Crystal	Symmetry	System	Functional	Result
BaPr2Sc2O7	P42/mnm	vacant Sc site, Δμ at the growth limit of lowest defect ΔHf	r2SCAN with HSE06 band edges	defect formation energy at the valence band maximum (q = -3) 9.41 eV
Pr2Ni3Ge5	Ibam	-	DFT (r2SCAN)	mean Pr Bader volume 19.5 Å³; mean Ni Bader volume 14.3 Å³; mean Ge Bader volume 18.2 Å³